Simulation summary

Crystal	Symmetry	Theory	Cell volume per atom [Å^3/atom]
hexagonal BeKSb	P-6m2	AM05	27.5
orthorhombic CaNaNbO$_4$	Cmcm	r2SCAN	15.1
monoclinic BiNa$_3$Se$_6$Y$_2$	C2/m	r2SCAN+rVV10	25.6
InAl5Sb6	Pm	r2SCAN	30.4